First-principles data

- BeTe (space group R-3m): r2SCAN+rVV10 electrons per atom (filled shells, Te 5s) 1.5, band centre from the valence band top (filled shells, Te 5s) -11.06 eV, electrons per atom (filled shells, Te 5p) 4.1, band centre from the valence band top (filled shells, Te 5p) -2.86 eV
- Li2ScBO4 (space group I-4): r2SCAN volume 9.7 Å³ per atom
- Zr5S8 (space group C2/m), neutral missing Zr atom (site 3 of 3), 26 atoms/cell: PBEsol density of states within about 0.4 eV of the Fermi level 0.325 states/eV per atom
- Y4CuAg3 (space group P4/mmm): r2SCAN states at the Fermi level per eV per atom of its element (Y 4d) 0.75, states at the Fermi level per eV per atom of its element (Cu 3d) 0.098, states at the Fermi level per eV per atom of its element (Ag 4d) 0.052
- RbAuBr4 (space group P21/c), substitutional O impurity at the Br site, position 4e, fractional coordinates 0.46, 0.7, 0.33, with the crystal's decomposition phases as atomic reservoirs: r2SCAN+rVV10 with HSE06 band edges formation energy with Fermi level at valence band top (charge +1) 1.27 eV, formation energy with Fermi level at valence band top (charge 0) 2.50 eV, formation energy with Fermi level at valence band top (charge -1) 4.29 eV
- SrCaMgAl3Si3P (space group Pm): r2SCAN formation energy -0.53 eV per atom
- Ra2AmOsO6 (space group Fm-3m): r2SCAN electrons per atom (filled shells, O 2p) 5.0, band centre from the Fermi level (filled shells, O 2p) -4.07 eV
- L12 PtPd3 (space group Pm-3m), (001)-plane biaxial strain: -3%: SCAN volume 14.5 Å³ per atom
- Ca2MgO3 (space group P-3m1), substitutional Li impurity at the Ca site, at the allowed chemical potentials that minimize its formation energy: r2SCAN with HSE06 band edges (remark: further charges may be stable) formation energy with Fermi level at valence band top (charge +1) 1.91 eV, formation energy with Fermi level at valence band top (charge 0) 1.12 eV, formation energy with Fermi level at valence band top (charge -1) 2.19 eV
- Ta3Al (space group Cmcm): r2SCAN plasma frequency 2.89 eV, rms Fermi velocity 3.81 ×10⁵ m/s, resistivity times mean free path 23.4 ×10⁻¹⁶ Ω m², lowest plasma frequency 2.61 eV, highest plasma frequency 3.22 eV, resistivity times mean free path along best axis 19.6 ×10⁻¹⁶ Ω m²
- CsMoH2Br8 (space group P-1): r2SCAN+U+rVV10 shifted to the HSE06 gap refractive index at 589 nm (at 16° from b) 1.69, refractive index at 589 nm (at 26° from a) 1.82, refractive index at 589 nm (at 18° from c) 2.36
- Ti3Ir (space group Immm): r2SCAN absorption of a small sphere in water (400 to 700 nm) 13 μm²/μm³, absorption of a small sphere in water (700 to 1350 nm) 3.5 μm²/μm³
- Sb2Te (space group Cmcm): PBEsol+SOC resistivity at 300 K (a) 23 μΩ cm, resistivity at 300 K (b) 17 μΩ cm, resistivity at 300 K (c) 26 μΩ cm
- AgSbS (space group C2/m): PET-OMat-S (machine-learned potential) formation energy -0.02 eV per atom
- Sc2HfAl6 (space group P6/mmm): r2SCAN mean interband ε2 from 800 to 2500 nm 28
- AgBiAuSe3 (space group P21/m): r2SCAN+rVV10 mean Bader charge (Ag) 0.42 e, mean Bader charge (Bi) 1.07 e, mean Bader charge (Au) 0.00 e, mean Bader charge (Se) -0.50 e